Calculated properties

According to r²SCAN, magnesium dimolybdate (MgMo₂O₇) [#14] has a conventional cell volume (Z = 4) of 633.2 Å³. At the MACE-MPA-0 (machine-learned potential) level, NbZrO₄ [#123] shows a conventional cell volume (6 atoms) of 65.94 Å³. At the r²SCAN level, NbTaCo3Ag [R3m] shows a conventional cell volume (hexagonal axes, Z = 3) of 245.6 Å³ and a volume per atom of 13.64 Å³. At the r²SCAN+rVV10 level, KNaAl₂Te₄ [#124] shows a conventional cell volume (16 atoms) of 482.1 Å³ and a volume per atom of 30.13 Å³. According to PBEsol+D3(BJ), magnesium selenide (MgSe) [#160] has a conventional cell volume (hexagonal axes) of 468.3 Å³ and a number of formula units Z of 9. According to GGA-PBEsol, In5As4Sb [R3m] has a conventional cell volume (hexagonal axes) of 884.8 Å³ and a number of atoms in the cell of 30. According to HSE, CuCdAlTe3 [Cm] has a conventional cell volume of 360.4 Å³ and a number of atoms in the cell of 12. According to Stillinger-Weber (force field), Cd₃Hg₂Te₅ [#119] has a conventional cell volume of 677.4 Å³ and a number of formula units Z of 2. According to r²SCAN, NiCo₃S₄ [#5] has a conventional cell volume (16 atoms) of 278.4 Å³. At the HSE level, Bi₁₂TiO₂₀ [#197] shows a conventional cell volume of 1074 Å³, a number of atoms in the cell of 66 and a volume per atom of 16.27 Å³. According to r²SCAN, BaSb2O6 [P-31m] has a conventional cell volume (9 atoms) of 142.3 Å³ and a volume per atom of 15.81 Å³. According to vdW-DF2, TcN [P63/mmc] has a conventional cell volume (Z = 2) of 42.56 Å³. According to r²SCAN+rVV10, Hg(CN)2 [I-42d] has a conventional cell volume (Z = 8) of 784.4 Å³. At the PET-OMat-S (machine-learned potential) level, Tl₃TaS₄ [#217] shows a conventional cell volume (Z = 2) of 484.0 Å³. At the r²SCAN level, Pd₂CuSb [#225] shows a conventional cell volume of 251.4 Å³, a number of atoms in the cell of 16 and a volume per atom of 15.71 Å³. According to r²SCAN+U+rVV10, CaMnAl₂O₆ [#14] has a conventional cell volume (Z = 8) of 776.8 Å³. According to WC, MgSc₂CSn [#123] has a conventional cell volume of 88.43 Å³ and a number of formula units Z of 1. According to HSE, LiInAs [#164] has a conventional cell volume (6 atoms) of 136.4 Å³. According to r²SCAN, Zn2STe [R3m] has a conventional cell volume (hexagonal axes) of 287.4 Å³ and a number of formula units Z of 3. According to EAM (force field), CoPt₃Al₁₂ [#123] has a conventional cell volume of 244.6 Å³ and a number of atoms in the cell of 16. At the LDA level, Mg₂HgSn [#225] shows a conventional cell volume of 339.1 Å³ and a number of formula units Z of 4. According to r²SCAN+rVV10, KBaTeF [P4/nmm] has a conventional cell volume (8 atoms) of 242.7 Å³ and a volume per atom of 30.34 Å³. According to LDA, RbKGaF₅ [#47] has a conventional cell volume (8 atoms) of 132.6 Å³ and a volume per atom of 16.58 Å³. At the LDA level, NaLi₂AgI₄ [#39] shows a conventional cell volume of 1053 Å³ and a number of formula units Z of 4. According to SevenNet-0 (machine-learned potential), ZrO2 [I4/m] has a conventional cell volume of 366.9 Å³ and a number of formula units Z of 8. At the HSE level, Zr₆FeSn₂ [#189] shows a conventional cell volume of 191.4 Å³ and a number of atoms in the cell of 9. According to r²SCAN, Ti₄CoAl₃ [#8] has a conventional cell volume (16 atoms) of 245.5 Å³ and a volume per atom of 15.34 Å³. According to r²SCAN+D3(BJ), Hf₂TiS₂Se₄ [#12] has a conventional cell volume of 418.3 Å³ and a number of formula units Z of 2. According to PET-OMat-S (machine-learned potential), YAlN₂ [#156] has a conventional cell volume of 57.97 Å³ and a number of formula units Z of 1. At the GGA-PBE level, LaScAl2O6 [P21/c] shows a conventional cell volume of 246.5 Å³ and a number of atoms in the cell of 20. According to PET-MAD (a learned potential that was trained on r²SCAN), at its own relaxed structure and not DFT's, hexagonal lanthanum tribromide [#176] has a conventional cell volume of 252.3 Å³ and a number of formula units Z of 2. At the r²SCAN+U level, CoCrO2(OH)2 [Fdd2] shows a conventional cell volume of 472.3 Å³ and a number of atoms in the cell of 64.